Simulation summary

[r2SCAN and r2SCAN+rVV10] tetragonal ZnAl2Te4 (zinc aluminum telluride) [P-42m, no. 111]: maximum Pockels coefficient r_max = 3.34 pm/V, maximum n³r = 67.4 pm/V, maximum electro-optic figure of merit n³r/ε (ε along the field) = 6.82 pm/V
[DFT (r2SCAN)] orthorhombic ZnGaON [Pmc2_1, no. 26]: maximum Pockels coefficient r_max = 2.10 pm/V, maximum n³r = 23.7 pm/V, maximum electro-optic figure of merit n³r/ε (ε along the field) = 2.26 pm/V
[r2SCAN and r2SCAN+rVV10] orthorhombic GaAlP2S8 [P222, no. 16]: maximum Pockels coefficient r_max = 0.33 pm/V, maximum n³r = 2.42 pm/V, maximum electro-optic figure of merit n³r/ε (ε along the field) = 0.40 pm/V
[DFT (r2SCAN)] orthorhombic ordered Mg0.5Hg0.5S [Pmc2_1, no. 26]: maximum Pockels coefficient r_max = 6.51 pm/V, maximum n³r = 84.3 pm/V, maximum electro-optic figure of merit n³r/ε (ε along the field) = 7.00 pm/V
[r2SCAN and r2SCAN+rVV10] defect chalcopyrite CdIn2Te4 [I-4]: maximum Pockels coefficient r_max = 6.99 pm/V, maximum n³r = 172 pm/V, maximum electro-optic figure of merit n³r/ε (ε along the field) = 15.0 pm/V
[DFT (r2SCAN)] orthorhombic La4O4SeS2 [Amm2, no. 38]: maximum Pockels coefficient r_max = 2.48 pm/V, maximum n³r = 46.0 pm/V, maximum electro-optic figure of merit n³r/ε (ε along the field) = 3.66 pm/V
[DFT (r2SCAN)] tetragonal Ca4BiPO [I4mm, no. 107]: maximum Pockels coefficient r_max = 1.64 pm/V, maximum n³r = 34.8 pm/V, maximum electro-optic figure of merit n³r/ε (ε along the field) = 2.43 pm/V
[DFT (r2SCAN)] SmBO3 [P-1]: maximum Pockels coefficient r_max = 0.00 pm/V, maximum n³r = 0.00 pm/V, maximum electro-optic figure of merit n³r/ε (ε along the field) = 0.00 pm/V
[DFT (r2SCAN)] SrGeN2 [I-42d]: maximum Pockels coefficient r_max = 3.38 pm/V, maximum n³r = 42.2 pm/V, maximum electro-optic figure of merit n³r/ε (ε along the field) = 2.78 pm/V
[DFT (r2SCAN)] tetragonal Rb3Ta(O2)4 (rubidium tetraperoxotantalate) [I-42m, no. 121]: maximum Pockels coefficient r_max = 1.71 pm/V, maximum n³r = 7.18 pm/V, maximum electro-optic figure of merit n³r/ε (ε along the field) = 0.63 pm/V
[DFT (r2SCAN)] austinite calcium zinc arsenate hydroxide: maximum Pockels coefficient r_max = 0.07 pm/V, maximum n³r = 0.43 pm/V, maximum electro-optic figure of merit n³r/ε (ε along the field) = 0.04 pm/V
[DFT (r2SCAN)] trigonal ordered Ge0.5Si0.5O2 [P3_121, no. 152]: maximum Pockels coefficient r_max = 0.70 pm/V, maximum n³r = 2.96 pm/V, maximum electro-optic figure of merit n³r/ε (ε along the field) = 0.58 pm/V
[DFT (r2SCAN)] monoclinic Ga2S3 [Cc]: maximum Pockels coefficient r_max = 4.32 pm/V, maximum n³r = 56.2 pm/V, maximum electro-optic figure of merit n³r/ε (ε along the field) = 5.02 pm/V
[DFT (r2SCAN)] SrGeOSe2 [P212121]: maximum Pockels coefficient r_max = 1.01 pm/V, maximum n³r = 9.83 pm/V, maximum electro-optic figure of merit n³r/ε (ε along the field) = 1.03 pm/V
[r2SCAN and r2SCAN+rVV10] SeS [C2]: maximum Pockels coefficient r_max = 3.87 pm/V, maximum n³r = 58.7 pm/V, maximum electro-optic figure of merit n³r/ε (ε along the field) = 9.65 pm/V
[r2SCAN and r2SCAN+rVV10] triclinic ZnInGaSe3S [P1, no. 1]: maximum Pockels coefficient r_max = 4.14 pm/V, maximum n³r = 67.0 pm/V, maximum electro-optic figure of merit n³r/ε (ε along the field) = 7.01 pm/V
[DFT (r2SCAN)] ZnS [P63mc]: maximum Pockels coefficient r_max = 2.08 pm/V, maximum n³r = 26.3 pm/V, maximum electro-optic figure of merit n³r/ε (ε along the field) = 3.08 pm/V
[DFT (r2SCAN)] orthorhombic LiSi2N3 [Cmc2_1, no. 36]: maximum Pockels coefficient r_max = 0.74 pm/V, maximum n³r = 6.11 pm/V, maximum electro-optic figure of merit n³r/ε (ε along the field) = 0.64 pm/V
[DFT (r2SCAN)] monoclinic Pb2ZrTiO6 (PZT 50/50) [Cm, no. 8]: maximum Pockels coefficient r_max = 30.2 pm/V, maximum n³r = 404 pm/V, maximum electro-optic figure of merit n³r/ε (ε along the field) = 7.34 pm/V
[r2SCAN and r2SCAN+rVV10] monoclinic InGaTe3 [Cc, no. 9]: maximum Pockels coefficient r_max = 14.7 pm/V, maximum n³r = 477 pm/V, maximum electro-optic figure of merit n³r/ε (ε along the field) = 31.1 pm/V